Simulation summary

formula & space group & functional & remark & total magnetic moment [μB/formula unit] \\
\hline
Fe₄AlSi₈ & P4/mmm & DFT (r2SCAN) & - & 0.00 \\
ZrPI & Pmmn & r2SCAN+D4 & - & 0.00 \\
Zr₂Co₃Be & R3̄m & DFT (r2SCAN) & - & 3.08 \\
Na₇Co₂O₆ & C2/c & vdW-DF2 & in its own antiferromagnetic order & 0.00 \\
YMn₂PN & Cmcm & HSE12s & other calculations of this phase find no net moment & 7.62 \\
Sr3CoTaO7 & Aea2 & DFT (r2SCAN) & - & 0.00 \\
Mo₂O₃F & Cmcm & r2SCAN+U & - & 5.00 \\
CdZn₂BeTe₄ & I4̄2m & r2SCANh & - & 0.00 \\
LiGaS2 & Pna21 & r2SCAN+D4 & - & 0.00 \\
Ti₃Fe₉Al₄ & P4/mmm & DFT (r2SCAN) & - & 16.60 \\
Ti₈Co₂ZnC₈ & I4/mmm & DFT (r2SCAN) & - & 0.00 \\
CoMnP & P6̄2m & DFT-PBE & - & 3.03 \\